Q: What does r2SCAN give for amorphous Ta0.8Hf0.2O2.06N0.23 on 4H-SiC (remark: a learned potential made the glass)?
A: The density of the dielectric is 7.377 g cm⁻³ and the optical permittivity of the dielectric is 4.130.

Q: What does r2SCAN give for the a-P2Zn2O7/4H-SiC heterojunction (remark: a learned potential made the glass)?
A: The density of the dielectric is 3.118 g cm⁻³ and the optical permittivity of the dielectric is 2.405.

Task: estimate the r2SCAN result for the a-Si0.8Mg0.2O1.8/GaN heterojunction (remark: a learned potential made the glass).
Answer: density of the dielectric 2.245 g cm⁻³ and optical permittivity of the dielectric 2.160